Simulation summary

Compound & Symmetry & Method & Result \\
\hline
AgC$_5$O$_3$NH$_4$S & No. 5 & r2SCAN+rVV10 & absolute value of the nuclear quadrupole coupling constant of sulfur 1.36 MHz; highest S NQR frequency 0.702 MHz \\
PdCuAg & No. 12 & DFT (r2SCAN) & absolute value of the nuclear quadrupole coupling constant of copper 5.98 MHz; highest Cu NQR frequency 3.02 MHz; EFG tensor eigenvalue V$_{zz}$ for Ag 1.22 ×10²¹ V/m²; asymmetry parameter η of the Ag EFG tensor 0.01 \\